First-principles data

According to r2SCAN + SOC, Fe14CoNi in #65 has an orbital moment of Co for c-axis magnetisation of 0.060 μ_B, an orbital moment of Ni for c-axis magnetisation of 0.062 μ_B, an orbital magnetic moment of cobalt with spins along the a axis of 0.063 μ_B and an orbital magnetic moment of nickel with spins along the a axis of 0.061 μ_B. According to r2SCAN + SOC, CoZn4 in I4/m has an orbital moment of Co for c-axis magnetisation of 0.063 μ_B and an orbital magnetic moment of cobalt with spins along the a axis of 0.054 μ_B. At the r2SCAN + SOC level, HfTi2Fe9 in #166 shows an orbital moment of Ti for c-axis magnetisation of -0.016 μ_B. At the r2SCAN + SOC level, Na4Sc3CrSe8 in #166 shows an orbital magnetic moment of chromium with spins along the a axis of 0.001 μ_B. At the r2SCAN + SOC level, Cr2CoRu in #47 shows an orbital moment of Co for c-axis magnetisation of 0.065 μ_B and an orbital magnetic moment of cobalt with spins along the a axis of 0.060 μ_B. At the r2SCAN + SOC level, Co2Rh5Pt2 in #12 shows a μ_orb of Co (spins ∥ b) of 0.083 μ_B. At the r2SCAN + SOC level, Zr2MoCo in #123 shows an orbital moment of Co for c-axis magnetisation of 0.056 μ_B and an orbital magnetic moment of cobalt with spins along the a axis of 0.055 μ_B. According to r2SCAN + SOC, Fe2VS3 in P21/m has a μ_orb of V (spins ∥ b) of -0.030 μ_B and a m_orb(V) for M ∥ [1 0 −0.77] of -0.020 μ_B.